Simulation summary

1. MgPb3Sn2Se6 in P3m1: DFT-r2SCAN cell volume V (Z = 1) 327.1 Å³, volume per atom 27.26 Å³
2. PSeZn in Pmn21, orthorhombic: DFT-PBEsol cell volume V 112.8 Å³, number of atoms in the cell 6, volume per atom 18.80 Å³
3. S in I4/mmm: optB88-vdW cell volume V (4 atoms) 90.09 Å³
4. BrHOPb in Pnma, orthorhombic: DFT-PBEsol cell volume V 295.9 Å³, number of atoms in the cell 16
5. delafossite CuInO2 in R-3m, rhombohedral: PET-OMAD-S (machine-learned potential) cell volume V (hexagonal axes) 163.8 Å³, number of formula units Z 3
6. ThRhAs in P-43m: TM cell volume V 264.5 Å³, number of atoms in the cell 12
7. NiRuZnZr in Pmmm, orthorhombic: DFT-PBEsol cell volume V (Z = 1) 56.86 Å³
8. IrRu2 in Immm, orthorhombic: r2SCAN+SOC cell volume V (6 atoms) 82.55 Å³
9. TaMoCuPt in Pmmm: optB88-vdW cell volume V (Z = 1) 61.12 Å³, volume per atom 15.28 Å³
10. CoNi4Pd in P4mm, tetragonal: MACE-MPA-0 (machine-learned potential) cell volume V 70.53 Å³, number of formula units Z 1
11. CdSe2Zn in P-4m2, tetragonal: PBE+D4 cell volume V (4 atoms) 103.2 Å³
12. AlTi in P-3m1, trigonal: EAM (force field) (remark: doubtful: it relaxed to a cell whose proportions differ from the given one's by over 8%) cell volume V 70.65 Å³, number of atoms in the cell 4, volume per atom 17.66 Å³